With PBEsol, we obtain for RbMo3Se3 (P63/m) a cell volume V (14 atoms) of 332.5 Å³ and a volume per atom of 23.75 Å³.
Calculations on Ca6Cu3Ge5 (Cm) with r2SCAN yield a cell volume V of 616.3 Å³ and a number of atoms in the cell of 28.
Calculations on K2AgAuO2 (C2/m) with HSE06 yield a cell volume V (12 atoms) of 333.5 Å³ and a volume per atom of 27.79 Å³.
With r2SCAN, we obtain for Mo3Pt2N (P4132) a cell volume V of 321.6 Å³ and a number of formula units Z of 4.
With MACE-MPA-0 (machine-learned potential), we obtain for IrCu (P4/mmm) a cell volume V of 26.61 Å³ and a number of atoms in the cell of 2.
Calculations on Pd4Zn3Al (I4/mmm) with MACE-MPA-0 (machine-learned potential) (remark: doubtful: it relaxed to a cell whose proportions differ from the given one's by over 8%) yield a cell volume V (16 atoms) of 231.1 Å³ and a volume per atom of 14.44 Å³.
Calculations on CsKMnH6 (F-43m) with PBEsol yield a cell volume V (36 atoms) of 612.4 Å³ and a volume per atom of 17.01 Å³.
With r2SCAN, we obtain for Rb4RhO4 (I4/m) a cell volume V of 376.4 Å³ and a number of formula units Z of 2.
Calculations on NaSbTe2 (R-3m) with r2SCAN yield a cell volume V (hexagonal axes, 12 atoms) of 380.3 Å³.
With r2SCAN+rVV10, we obtain for CuMgAlTe3 (Cc) a cell volume V (Z = 4) of 698.4 Å³.
Calculations on Li2Mn2PAs (P4mm) with PBEsol yield a cell volume V (6 atoms) of 89.75 Å³.
With PBEsol, we obtain for Mg2HgZnSe4 (P4mm) a cell volume V of 170.3 Å³ and a number of formula units Z of 1.
With r2SCAN, we obtain for Na3VO3S (R3c) a cell volume V (hexagonal axes) of 759.8 Å³ and a number of formula units Z of 6.
With PET-OMat-S (machine-learned potential), we obtain for Ta2W4CN5 (Cm) a cell volume V of 254.7 Å³, a number of formula units Z of 2 and a volume per atom of 10.61 Å³.
Calculations on Li4CoFe3O8 (Pmma) with r2SCAN yield a cell volume V (Z = 2) of 280.0 Å³.
With r2SCAN+rVV10, we obtain for K2NiBr6 (Fm-3m) a cell volume V of 1004 Å³ and a number of formula units Z of 4.
With MS2, we obtain for KBOC (R3m) a cell volume V (hexagonal axes, 60 atoms) of 777.6 Å³.
Calculations on Hf2SnSe6 (P-3m1) with LDA yield a cell volume V of 214.4 Å³ and a number of formula units Z of 1.
With r2SCAN+rVV10, we obtain for Cd2SnSiAs4 (I-4) a cell volume V of 411.8 Å³, a number of atoms in the cell of 16 and a volume per atom of 25.74 Å³.
With r2SCAN, we obtain for Zr5Sn2C3 (R-3m) a cell volume V (hexagonal axes) of 512.7 Å³, a number of formula units Z of 3 and a volume per atom of 17.09 Å³.
With r2SCAN, we obtain for Cu3VSe2Te2 (R3m) a cell volume V (hexagonal axes, Z = 6) of 1139 Å³.
Calculations on SrAuSb (Amm2) with r2SCAN+SOC yield a cell volume V (Z = 2) of 171.0 Å³ and a volume per atom of 28.50 Å³.
Calculations on BaNiSn3 (I4mm) with r2SCAN yield a cell volume V of 256.3 Å³, a number of formula units Z of 2 and a volume per atom of 25.63 Å³.
With PBEsol, we obtain for HfTi3Pd4In2Sb2 (C2) a cell volume V of 470.7 Å³ and a number of formula units Z of 2.